Simulation summary

At the PBEsol on HSE06 bands+SOC level, MgO (magnesium oxide) (Fm-3m) (sheared by +3% between the [001] and [110] axes) shows an electron mobility at 300 K (mean over directions) of 297.9 cm²/(V s). As measured, unstrained MgO (Fm-3m) has an electron mobility of 10 cm²/(V s).

According to PBEsol, NiPtAgAl (F-43m) has a lowest optical phonon at the zone centre (negative if imaginary) of 129.4 cm⁻¹.